DFT results

| Compound | Space group | Case | Method | Remark | Result |
|---|---|---|---|---|---|
| RuSn$_2$ | No. 140 | Mössbauer hyperfine parameters of 119Sn | r2SCAN | - | δ$_{IS}$ (Sn, rel. to CaSnO$_3$ or SnO$_2$) 1.93 mm/s; tin quadrupole splitting Δ 1.00 mm/s; electric field gradient V$_{zz}$ at Sn -11.9 ×10²¹ V/m²; electric field gradient asymmetry η at the tin nucleus 0.30 |
| KFeZrS3 | Cmcm | - | HSE06 | - | theoretical single-spin-channel band gap 1.73 eV |
| AlTiTaN$_4$ | No. 24 | - | r2SCAN | - | magnetic moment per atom 0.00 Bohr magnetons per atom |
| Y$_2$Rh$_4$IrB$_4$ | No. 69 | - | r2SCAN | - | intensity reflection coefficient at 450 nm 46 %; intensity reflection coefficient at 550 nm 52 %; intensity reflection coefficient at 633 nm 53 %; intensity reflection coefficient at 650 nm 53 % |
| rutile MoO2 | P42/mnm | - | r2SCAN+U | - | slope of ω(P) for the highest-energy phonon 5.7 cm-1/GPa; Grüneisen parameter of the highest-frequency mode 2.43; lowest mode Grüneisen parameter γ$_i$, excluding modes below 50 cm-1 -4.6; bulk modulus (K) 242 GPa |
| HfP2 | P4/nmm | - | r2SCAN | - | atomic volume 16.4 A^3/atom |
| Mo(110) on a ZnO(10$\bar{1}$0) (wurtzite type) substrate | - | - | r2SCAN+rVV10 | this method failed a lab check: a work of adhesion's change between two substrates | interface separation energy 2.30 J m-2; W$_{adh}$ (upper limit 2 × metal surface energy) 2.30 J m-2; contact angle (CA) 109 ° |
| La$_2$Pd$_3$Zn$_4$Sn | No. 115 | - | r2SCAN | - | elastic stiffness C11 120 GPa; elastic stiffness C12 65.4 GPa; elastic stiffness C13 87.3 GPa; elastic stiffness C33 125 GPa; elastic stiffness C44 28.1 GPa; elastic stiffness C66 8.4 GPa |
| CaNpTiO$_6$ | No. 163 | - | r2SCAN | - | E$_{hull}$ 34 meV atom⁻¹; cohesive energy of the solid 6.37 eV per atom; ρ 5.72 g/cm³; E$_{form}$ (SOC) -3.277 eV per atom |
| V$_4$MoS$_8$ | No. 194 | - | r2SCAN | - | local magnetic moment on Mo 1.33 Bohr magnetons |
| SmMg2Cu9 | #194 | - | r2SCAN | - | ħω_p 4.05 eV; v$_F$,rms 4.66 ×10⁵ m/s; product of electrical resistivity ρ and carrier mean free path λ 15.2 ×10⁻¹⁶ Ω m²; minimum plasma energy ħω_p 3.32 eV; maximum Drude plasma frequency 5.22 eV; ρ$_{0λ}$ along the best axis 9.56 ×10⁻¹⁶ Ω m² |
| a-In$_2$O$_3$–SnO$_2$–SiO$_2$ (32.5 mol% In$_2$O$_3$, 37.1 mol% SnO$_2$, 30.5 mol% SiO$_2$) | - | - | r2SCAN+rVV10 | a learned potential made the glass | mass density 5.793 g/cm³; E 97.191 GPa; mean coordination of the cations 5.327; mean bond length 2.037 Å; formation energy per atom -2.055 eV per atom |
| monoclinic HfO$_2$ | - | complex formed by interstitial H and interstitial N | PBE0 | H_i–N_i(-2) can rearrange into a lower defect; the host may rearrange around H_i–N_i(-2); H_i–N_i can rearrange into a lower defect; N_i(-3) can rearrange into a lower defect; the host may rearrange around N_i(-3); N_i can rearrange into a lower defect | E$_{bind}$ (energy cost of separating the pair) for H$_\text{i}$[+] + N$_\text{i}$[3-] → (H$_\text{i}$-N$_\text{i}$)[2-] 1.89 eV |
| TiAgZn$_6$ | No. 123 | - | r2SCAN | - | shear modulus μ 48.2 GPa; E 125 GPa; Poisson ratio (ν) 0.30; ρ 7.73 g/cm³; inverse volume compressibility 105 GPa; A^U 0.80 |
| Rb$_3$Nb(O$_2$)$_4$ | No. 121 | mobile electrons | HSE06 + SOC | - | thermopower at 900 K for a doping level of 1e+18 cm⁻³ -726 μV K⁻¹; thermopower at 900 K for a doping level of 1e+19 cm⁻³ -527 μV K⁻¹; thermopower at 900 K for a doping level of 1e+20 cm⁻³ -329 μV K⁻¹; thermopower at 900 K for a doping level of 1e+21 cm⁻³ -133 μV K⁻¹ |
| Sc$_3$Au$_2$Al | No. 123 | - | r2SCAN | - | 400–700 nm absorption cross section per volume of a sphere in water in the small-particle limit 21 μm²/μm³; 700–1350 nm absorption cross section per volume of a sphere in water in the small-particle limit 6.8 μm²/μm³ |
| CaGe(BO3)2 | R-3 | - | HSE06 | - | electronic dielectric constant 3.01; n 1.73; optical birefringence 0.115; reflectance R (hν < E$_g$) 0.072; electronic polarisability 9.58 Å³ per formula unit |
| AgCu$_3$Au$_3$ | No. 107 | - | PBEsol | - | atomic volume 14.6 A^3/atom |
| Mg$_8$AgAu$_2$ | No. 71 | - | r2SCAN | - | theoretical E$_g$ (with SOC) 0.00 eV |
| cubic spinel CuRh$_2$O$_4$ | - | - | r2SCAN+U | - | interband imaginary permittivity ε″ at 0.5 eV 7.6; interband imaginary permittivity ε″ at 0.75 eV 8.3; interband imaginary permittivity ε″ at 1 eV 3.6; interband imaginary permittivity ε″ at 1.25 eV 3.8; interband imaginary permittivity ε″ at 1.5 eV 1.7; interband imaginary permittivity ε″ at 2 eV 4.2 |
| T-YNbO$_4$(101) surface | - | 14.0 Å thin film | r2SCAN | - | mean distance to the closest neighbouring atom 1.941 Å; distance between the top and bottom atomic planes of the slab 13.30 Å; minimum nearest-neighbour distance 1.832 Å |
| Pt$_2$Cu | No. 62 | - | r2SCAN | - | ħω_p 5.25 eV; v$_F$,rms 4.54 ×10⁵ m/s; product of electrical resistivity ρ and carrier mean free path λ 8.84 ×10⁻¹⁶ Ω m²; minimum plasma energy ħω_p 3.71 eV; maximum Drude plasma frequency 6.76 eV; ρ$_{0λ}$ along the best axis 5.46 ×10⁻¹⁶ Ω m² |
| Sr$_4$Pd$_2$Bi$_5$ | No. 10 | - | r2SCAN+rVV10 | - | interband imaginary permittivity ε″ at 3 eV 11; interband imaginary permittivity ε″ at 5 eV 5.6 |
| KCu$_2$H$_3$Se$_2$O$_{10}$ | No. 12 | - | HSE06 | - | theoretical min. direct gap 3.93 eV |